Crystal, Symmetry, Functional, Result
K2ThBr2Cl4, "I4/mmm, No. 139", r²SCAN+rVV10 shifted to the HSE06 gap, ordinary refractive index at 589 nm 1.74; refractive index along the c axis at 589 nm 1.77
trirutile Cr2WO6, -, r²SCAN+U shifted to the HSE06 gap, ordinary refractive index at 589 nm 2.47; refractive index along the c axis at 589 nm 2.59
C9H10N2O4, "P-1, No. 2", r²SCAN+rVV10 shifted to the HSE06 gap, n(589 nm) at 31° from the a axis 1.52; principal refractive index at 589 nm (axis inclined 42° to c) 2.08; refractive index n at 49° from [010] (λ = 589 nm) 2.26
C4H7N3O2S, P2/c, r²SCAN+rVV10 shifted to the HSE06 gap, "n (E ∥ b, λ = 589 nm) 1.71; n(589 nm) at 47° from the a axis 1.95; principal refractive index at 589 nm (axis inclined 39° to c) 2.04"
Ni7(TeO3)6Cl2, R-3, r²SCAN+U shifted to the HSE06 gap, ordinary refractive index at 589 nm 2.04; refractive index along the c axis at 589 nm 2.08
Ca4SbNSe, Cmcm, r²SCAN+rVV10 shifted to the HSE06 gap, "n_a(589 nm) 2.91; n (E ∥ b, λ = 589 nm) 2.79; refractive index along the c axis at 589 nm 2.94"
C11H10CrO3, P21/m, r²SCAN+rVV10 shifted to the HSE06 gap, "n (E ∥ b, λ = 589 nm) 1.90; n(589 nm) at 31° from the a axis 1.91; principal refractive index at 589 nm (axis inclined 22° to c) 2.00"
Co3OF5, "Cm, No. 8", r²SCAN+U shifted to the HSE06 gap, "n (E ∥ b, λ = 589 nm) 1.63; n(589 nm) at 47° from the a axis 1.79; principal refractive index at 589 nm (axis inclined 27° to c) 2.30"
KNb3O8 (potassium triniobate), "Pmmn, No. 59", r²SCAN shifted to the HSE06 gap, "n_a(589 nm) 1.98; n (E ∥ b, λ = 589 nm) 2.08; refractive index along the c axis at 589 nm 1.99"
Rb3MgBr5, "I4/mcm, No. 140", r²SCAN+rVV10 shifted to the HSE06 gap, ordinary refractive index at 589 nm 1.70; refractive index along the c axis at 589 nm 1.71
C14H12BNO8, P-1, r²SCAN+rVV10 shifted to the HSE06 gap, n(589 nm) at 45° from the a axis 1.56; refractive index n at 33° from [010] (λ = 589 nm) 1.86; principal refractive index at 589 nm (axis inclined 33° to c) 1.90
La6Ge2VS14, "P3, No. 143", r²SCAN shifted to the HSE06 gap, ordinary refractive index at 589 nm 2.63; refractive index along the c axis at 589 nm 2.60
B6Sb, R-3m, r²SCAN shifted to the HSE06 gap, ordinary refractive index at 589 nm 2.88; refractive index along the c axis at 589 nm 3.02
C13H17BrN2O, "P2_1, No. 4", r²SCAN+rVV10 shifted to the HSE06 gap, "index of refraction at 589 nm for light polarized perpendicular to the ab-plane 1.64; n_a(589 nm) 1.75; n (E ∥ b, λ = 589 nm) 1.82"
C6H4BrCu2N5, "Cc, No. 9", r²SCAN+rVV10 shifted to the HSE06 gap, "n (E ∥ b, λ = 589 nm) 1.88; n(589 nm) nearly ⊥ ab 2.17; n(589 nm) at 6° from the a axis 2.50"
Na2Pd3O4, "Immm, No. 71", r²SCAN shifted to the HSE06 gap, "n_a(589 nm) 2.83; n (E ∥ b, λ = 589 nm) 3.12; refractive index along the c axis at 589 nm 2.41"
KLiPdF6, "P312, No. 149", r²SCAN shifted to the HSE06 gap, ordinary refractive index at 589 nm 1.60; refractive index along the c axis at 589 nm 1.57
C22H24N4O10, "P-1, No. 2", r²SCAN+rVV10 shifted to the HSE06 gap, refractive index n at 18° from [010] (λ = 589 nm) 1.50; principal refractive index at 589 nm (axis inclined 21° to c) 1.83; n(589 nm) at 33° from the a axis 2.09
Tl2Zn(H2P2O7)2·2H2O, P-1, r²SCAN shifted to the HSE06 gap with spin–orbit coupling, n(589 nm) at 41° from the a axis 1.66; refractive index n at 27° from [010] (λ = 589 nm) 1.66; principal refractive index at 589 nm (axis inclined 24° to c) 1.69
C2H6AlCl3Se, "Pbcm, No. 57", r²SCAN+rVV10 shifted to the HSE06 gap, "n_a(589 nm) 1.71; n (E ∥ b, λ = 589 nm) 1.69; refractive index along the c axis at 589 nm 1.74"
GdNbO4, I41/a, r²SCAN shifted to the HSE06 gap, ordinary refractive index at 589 nm 2.18; refractive index along the c axis at 589 nm 2.09
C20H40Cl2CoN8O6, "P-1, No. 2", r²SCAN+rVV10 shifted to the HSE06 gap, n(589 nm) at 29° from the a axis 1.54; principal refractive index at 589 nm (axis inclined 15° to c) 1.57; refractive index n at 27° from [010] (λ = 589 nm) 1.62
Li2GaAlO4, Pmn21, r²SCAN shifted to the HSE06 gap, "n_a(589 nm) 1.68; n (E ∥ b, λ = 589 nm) 1.67; refractive index along the c axis at 589 nm 1.68"
Sr2BiRuO6, "P2_1/c, No. 14", r²SCAN shifted to the HSE06 gap, "principal refractive index at 589 nm (axis inclined 59° to c) 2.47; n(589 nm) at 25° from the a axis 2.60; n (E ∥ b, λ = 589 nm) 2.68"